Simulation summary

1. a-O66.67Si33.33, Sc_Si, mean value for the sites sampled: HSE06 (remark: this method missed its lab check; a learned potential made the glass; HSE06 spreads holes too much in silica) vertical transition level (0 → -1) relative to the valence band maximum 4.16 eV, EC − Et, vertical transition 0 → -1 3.33 eV, vertical transition level (-1 → 0) relative to the valence band maximum 0.75 eV, EC − Et, vertical transition -1 → 0 6.75 eV
2. amorphous HfSiO4, Ag on Hf's site, mean over sites: HSE06 (remark: this method missed its lab check; a learned potential made the glass) vertical transition level (0 → -1) relative to the valence band maximum 3.13 eV, EC − Et, vertical transition 0 → -1 2.82 eV, vertical transition level (-1 → -2) relative to the valence band maximum 3.74 eV, EC − Et, vertical transition -1 → -2 2.21 eV, vertical transition level (-2 → -1) relative to the valence band maximum 0.61 eV, EC − Et, vertical transition -2 → -1 5.35 eV
3. a-N57.14Si42.86, Sn_Si, mean value for the sites sampled: HSE06 (remark: this method missed its lab check in oxides; a learned potential made the glass; only 3 of 6 sites gave a value) vertical transition level (0 → -1) relative to the valence band maximum 3.94 eV, EC − Et, vertical transition 0 → -1 0.31 eV